Calculated properties

Task: estimate the r2SCAN+rVV10 shifted to the HSE06 gap result for rhombohedral Cs2B12I12 in #148.
Answer: index of refraction at 589 nm for light polarized perpendicular to the c-axis 2.02 and index of refraction along c at a wavelength of 589 nm 2.01

Task: estimate the r2SCAN+rVV10 shifted to the HSE06 gap result for alpha-PdCl2 in #58.
Answer: refractive index along the a axis at 589 nm 1.97, refractive index for 589 nm light polarised parallel to the b-axis 2.44 and index of refraction along c at a wavelength of 589 nm 2.58
When it is measured, the refractive index is 2.145 (PdCl2 type, at 589 nm, least principal value) and the refractive index is 2.17 (PdCl2 type, at 589 nm, middle principal value).

Q: What does r2SCAN shifted to the HSE06 gap give for trigonal Gd2O2Se in #164?
A: The index of refraction at 589 nm for light polarized perpendicular to the c-axis is 2.33 and the index of refraction along c at a wavelength of 589 nm is 2.37.

Q: What does r2SCAN shifted to the HSE06 gap give for monoclinic LaCuSeS in #14?
A: The refractive index nearly perpendicular to (100) at a wavelength of 589 nm is 3.14, the refractive index (589 nm, 10° from c) is 3.34 and the refractive index for 589 nm light polarised parallel to the b-axis is 3.35.

Task: estimate the r2SCAN shifted to the HSE06 gap result for CaSF in I4/mmm.
Answer: index of refraction at 589 nm for light polarized perpendicular to the c-axis 1.88 and index of refraction along c at a wavelength of 589 nm 2.06

Q: What does r2SCAN shifted to the HSE06 gap give for rhombohedral Li8IrO6 in #148?
A: The index of refraction at 589 nm for light polarized perpendicular to the c-axis is 1.93 and the index of refraction along c at a wavelength of 589 nm is 1.59.

Q: What does r2SCAN+rVV10 shifted to the HSE06 gap give for monoclinic TlMgAuSe2 in #13?
A: The refractive index (589 nm, 35° from c) is 2.84, the refractive index at 589 nm for light polarized at 19° to a is 3.07 and the refractive index for 589 nm light polarised parallel to the b-axis is 3.10.

Q: What does r2SCAN shifted to the HSE06 gap give for tetragonal Ba2IrO4 in #123?
A: The index of refraction at 589 nm for light polarized perpendicular to the c-axis is 2.28 and the index of refraction along c at a wavelength of 589 nm is 2.08.